compound; space group; functional; result
MgTc2O8; P-3m1; r2SCAN+rVV10; "average net Bader charge per Mg atom 1.79 e; average net Bader charge per Tc atom 2.66 e; average net Bader charge per O atom -0.89 e"
Ti2TaAuC; P4/mmm; r²SCAN; "imaginary dielectric function ε_2 (interband only) at 0.5 eV 19; imaginary dielectric function ε_2 (interband only) at 0.75 eV 22; imaginary dielectric function ε_2 (interband only) at 1 eV 23; imaginary dielectric function ε_2 (interband only) at 1.25 eV 26; imaginary dielectric function ε_2 (interband only) at 1.5 eV 22; imaginary dielectric function ε_2 (interband only) at 2 eV 23"